crystal, symmetry, theory, density [g/cm³], energy above competing phases [meV/atom], cohesive energy [eV/atom]
GdB2O4(OH), "P21/c, monoclinic", DFT (r2SCAN), 5.48, 17, 6.39